Q: What does PET-OMat-S (machine-learned potential) give for Ir<sub>5</sub>RhCo<sub>4</sub> (Amm2)?
A: The volume of the conventional unit cell (20 atoms) is 259.8 Å³.

Q: What does DFT-PBE give for SnSi<sub>2</sub> (P3m1)?
A: The cell volume V is 305.3 Å³ and the number of atoms in the cell is 12.